Calculated properties

Q: What does mBEEF give for Cs$_{3}$SeO$_{4}$H (P$\bar{4}$3m)?
A: The calculated band gap is 2.36 eV.

Q: What does r²SCAN shifted to the HSE06 gap give for NZP-type CdZr$_{4}$(PO$_{4}$)$_{6}$?
A: The refractive index at long wavelengths is 1.67, the electronic permittivity is 2.80, the refractive index at 589 nm is 1.69, the birefringence at long wavelengths is 0.013, the birefringence at 589 nm is 0.014 and the Abbe number is 48.

Q: What does SevenNet-0 (machine-learned potential) give for Gd$_{3}$Ni$_{3}$AlGa$_{2}$ (Amm2)?
A: The shear modulus (Hill average) is 21.59 GPa, the Young's modulus (Hill average) is 60.15 GPa, the highest zone-centre vibration of the computed cell is 244.8 cm⁻¹, the energy of mixing from GdNiAl and GdNiGa in the P-62m structure is -6.636 meV/atom, the Poisson's ratio (Hill average) is 0.393 and the longitudinal speed of sound in a polycrystal is 3.878 km/s.

Q: What does r²SCAN+U give for copper metasilicate (CuSiO$_{3}$) (P2/m)?
A: The bulk modulus is 41 GPa.